{"formula": "WRh2Co", "case": "(100) film, about 8 Å thick ({0001} on the underlying hexagonal axes), with Mo for the outermost Co", "xc": "DFT (PBEsol)", "mean NN distance [Å]": 2.563, "distance between the outermost atomic planes [Å]": 6.548, "nearest-neighbor distance between a substituted site and the rest of the film [Å]": 2.593}
{"formula": "Y6PbGe3Si4", "sg": "P1", "case": "-4.5% biaxial strain in the (001) plane, other dimensions held", "xc": "DFT (r2SCAN)", "mean NN distance [Å]": 2.571, "d_min(Si–first shell) [Å]": 2.319, "maximum first-shell bond length around silicon [Å]": 2.356}
{"formula": "ordered W0.5Mo0.5Te1.5Se0.5", "case": "sheet", "xc": "DFT (r2SCAN)", "mean NN distance [Å]": 2.634, "distance between the outermost atomic planes [Å]": 3.665, "a-axis lattice constant [Å]": 3.496, "lattice parameter b [Å]": 6.057, "mean bond length at the Te site for 3-fold coordination [Å]": 2.723}
{"formula": "LaAgO3", "sg": "R-3c", "case": "on the lattice of LaCuO3", "xc": "DFT (r2SCAN)", "mean NN distance [Å]": 2.042, "⟨d_NN⟩ (Ag site, 6-fold coordination) [Å]": 1.980}
{"formula": "BaMn3As3", "sg": "P6_3/m", "case": "(0001) slab, 10.2 Å film", "xc": "DFT (PBEsol)", "mean NN distance [Å]": 2.473, "extent of the slab's atomic coordinates along the surface normal [Å]": 8.386, "shortest nearest-neighbor distance [Å]": 2.243}
{"formula": "TiMo7", "sg": "Cmmm", "case": "-3% biaxial strain in the (100) plane, other dimensions held", "xc": "DFT (r2SCAN)", "mean NN distance [Å]": 2.664, "d_min(Mo–first shell) [Å]": 2.655, "maximum first-shell bond length around molybdenum [Å]": 2.692}